Calculated properties

| Compound | Symmetry | Theory | Remark | Result |
|---|---|---|---|---|
| Cu6Fe2GeS8 | P-4m2, no. 115 | PBEsol | not the ground state | unit cell volume 282.6 Å³; number of atoms in the cell 17; volume per atom 16.62 Å³ |
| ZrSi5C6 | P3m1, no. 156 | PBE | - | unit-cell volume 137.0 Å³; number of formula units Z 1 |
| NaRhTe2 | R-3m | HSE06 | - | conventional cell volume (hexagonal axes, 12 atoms) 303.1 Å³; volume per atom 25.26 Å³ |
| potassium zirconium telluride (KZrTe2) | R3m, no. 160 | r2SCAN+rVV10 | - | cell volume V (hexagonal axes) 369.6 Å³; number of atoms in the cell 12 |
| barium calcium oxide (BaCa3O4) | Pm-3m, no. 221 | r2SCAN | - | unit-cell volume 129.1 Å³; number of formula units Z 1 |
| intermetallic BaCdPt2Al | I-4m2, no. 119 | PBEsol | doubtful: it relaxed to a cell whose proportions differ from the given one's by over 8% | volume of the unit cell 218.6 Å³; number of atoms in the cell 10 |
| tetragonal BaCu2S2 | - | rSCAN | - | cell volume 192.4 Å³; number of formula units Z 2 |
| cesium sodium manganese fluoride (CsNaMnF6) | F-43m, no. 216 | PBEsol | - | cell volume 608.5 Å³; number of atoms in the cell 36 |
| intermetallic Zr3Sn | Fm-3m, no. 225 | PBE | - | unit-cell volume 357.7 Å³; number of formula units Z 4; volume per atom 22.36 Å³ |
| intermetallic TaCoNiPt | F-43m, no. 216 | HSE12s | - | conventional cell volume (Z = 4) 208.4 Å³ |
| β-copper(I) chloride | - | r2SCAN+D3(BJ) | - | conventional cell volume (Z = 2) 75.30 Å³ |
| HNiOCl | P63mc, no. 186 | r2SCAN | - | unit cell volume (8 atoms) 98.66 Å³; volume per atom 12.33 Å³ |
| CsLi2P | Pmmn | r2SCAN | - | unit-cell volume (8 atoms) 200.5 Å³ |
| lutetium niobium silicide (LuNbSi) | P4/nmm, no. 129 | PET-OMat-S (machine-learned potential) | - | unit cell volume 119.8 Å³; number of formula units Z 2 |
| WON | P21/c, no. 14 | r2SCAN | - | conventional cell volume 121.1 Å³; number of atoms in the cell 12; volume per atom 10.09 Å³ |
| cesium promethium bismuth selenide (Cs3Pm2BiSe6) | C2/m, no. 12 | r2SCAN+rVV10 | - | volume of the conventional unit cell 807.1 Å³; number of atoms in the cell 24 |